Simulation summary

Formula & Space group & Case & Method & Remark & Result \\
\hline
PtSTe/HfS$_{2}$ vdW heterojunction & - & - & r2SCAN+rVV10 with HSE06 band edges & unreliable, as it has next to no gap; this method failed a lab check: barrier for holes & barrier height for holes going from the bottom layer to the top layer -1.740 eV \\
TaSb$_{2}$ (tantalum diantimonide) & #12 & - & PBEsol & - & resistivity of a square wire of width 8 nm at 300 K 125.3 μΩ-cm \\
TiCuGaSi & #129 & - & r²SCAN & - & real part of the relative permittivity at 633 nm 4.3; ε″(633 nm) 16 \\
La$_{8}$Rh$_{2}$Ir$_{3}$ & #12 & - & r²SCAN & - & cell volume per atom 30.9 Å3/atom \\
stannite Ag$_{2}$CdGeSe$_{4}$ & #121 & F-on-Se substitution, in the growth regime where the defect forms most readily & r2SCAN+rVV10 with HSE06 band edges & further charges may be stable & formation energy E$_{f}$ of the defect with charge +1 for a Fermi level at the top of the valence band 0.64 eV; formation energy E$_{f}$ of the defect with charge -1 for a Fermi level at the top of the valence band 2.26 eV; formation energy E$_{f}$ of the defect with charge -2 for a Fermi level at the top of the valence band 3.69 eV \\
HfIrPdZn & I-4m2 & - & r²SCAN & - & C$_{11}$ 250 GPa; C$_{12}$ 160 GPa; C$_{13}$ 172 GPa; C$_{33}$ 274 GPa; C$_{44}$ 97.2 GPa; C$_{66}$ 117 GPa \\
Rb$_{3}$Pu$_{2}$TiSe$_{6}$ & #12 & - & r2SCAN+rVV10 & - & E$_{form}$ -1.66 eV atom⁻¹ \\
CsAuZnSe$_{2}$ & #67 & - & r²SCAN & - & E$_{form}$ -0.89 eV atom⁻¹ \\